Computed values

| Crystal | Symmetry | Case | Theory | Remark | Result |
|---|---|---|---|---|---|
| α-Mo3Bi2O12 | - | Mo(Bi) center, 4e Wyckoff site, (x, y, z) = (0.09, 0.13, 0.42) | r2SCAN with HSE06 band edges | further charges may be stable | zero-phonon energy for hole capture at a centre of charge +2 1.98 eV; lattice reorganization energy λ (h⁺ capture, initial q = +2) 0.99 eV; mean phonon energy Eph for capture of a hole by the +2 charge state 65 meV; ΔEb (classical, nonradiative hole capture, q = +2) 0.25 eV; luminescence band maximum for radiative capture of a hole by the defect with charge +2 0.99 eV; luminescence band width at 300 K for capture of a hole by the defect with charge +2 0.65 eV |
| CsN2H5 | Pnma | Ca(Cs) center | r2SCAN with HSE06 band edges | - | zero-phonon energy for hole capture at a centre of charge 0 3.66 eV; lattice reorganization energy λ (h⁺ capture, initial q = 0) 1.03 eV; mean phonon energy Eph for capture of a hole by the 0 charge state 59 meV; ΔEb (classical, nonradiative hole capture, q = 0) 1.67 eV; luminescence band maximum for radiative capture of a hole by the defect with charge 0 2.63 eV; luminescence band width at 300 K for capture of a hole by the defect with charge 0 0.64 eV |
| KNa2O2H | I4mm | N(O) center, on the 2a site, fractional coordinates 0, 0, 0.36 | r2SCAN with HSE06 band edges | - | zero-phonon line for electron capture in charge state 0 2.05 eV; reorganisation energy λ for electron capture by a centre of charge 0 1.18 eV; average phonon energy ⟨ħω⟩ for electron trapping at a defect of charge 0 76 meV; lower bound on the Huang–Rhys factor S for electron capture in charge state 0 15.7; classical NMP barrier (e⁻ capture, initial charge state 0) 0.16 eV; emission peak energy for radiative electron capture in charge state 0 0.86 eV |
| AgAuO2 | P21/c | O vacancy | r2SCAN with HSE06 band edges | - | zero-phonon energy for hole capture at a centre of charge -1 1.43 eV; lattice reorganization energy λ (h⁺ capture, initial q = -1) 0.25 eV; mean phonon energy Eph for capture of a hole by the -1 charge state 33 meV; ΔEb (classical, nonradiative hole capture, q = -1) 1.38 eV; luminescence band maximum for radiative capture of a hole by the defect with charge -1 1.18 eV; luminescence band width at 300 K for capture of a hole by the defect with charge -1 0.29 eV |
| orthorhombic VInO4 | - | Ni(In) center | r2SCAN with HSE06 band edges | - | zero-phonon line for electron capture in charge state 0 2.90 eV; average phonon energy ⟨ħω⟩ for electron trapping at a defect of charge 0 80 meV; emission peak energy for radiative electron capture in charge state 0 1.95 eV |
| Ba3As2O8 | R-3m | Mo(As) center | r2SCAN with HSE06 band edges | - | zero-phonon energy for hole capture at a centre of charge 0 4.56 eV; lattice reorganization energy λ (h⁺ capture, initial q = 0) 1.48 eV; mean phonon energy Eph for capture of a hole by the 0 charge state 72 meV; lower bound on the Huang–Rhys factor S for hole capture in charge state 0 20.6; luminescence band maximum for radiative capture of a hole by the defect with charge 0 3.08 eV |
| Sr2P2S6 | P21/c | As(S) center, 4e Wyckoff site, (x, y, z) = (0.28, 0.69, 0.96) | r2SCAN with HSE06 band edges | - | zero-phonon line for electron capture in charge state 0 2.35 eV; reorganisation energy λ for electron capture by a centre of charge 0 0.60 eV; average phonon energy ⟨ħω⟩ for electron trapping at a defect of charge 0 34 meV; lower bound on the Huang–Rhys factor S for electron capture in charge state 0 17.4; emission peak energy for radiative electron capture in charge state 0 1.76 eV |
| Sr9Cu2Zn4O14 | C2/m | Zn on Sr's site, site 4i at 0.19 0 0.73 | r2SCAN with HSE06 band edges | - | zero-phonon line for electron capture in charge state +1 2.73 eV; reorganisation energy λ for electron capture by a centre of charge +1 0.77 eV; average phonon energy ⟨ħω⟩ for electron trapping at a defect of charge +1 55 meV; lower bound on the Huang–Rhys factor S for electron capture in charge state +1 13.8; classical NMP barrier (e⁻ capture, initial charge state +1) 1.26 eV; emission peak energy for radiative electron capture in charge state +1 1.96 eV |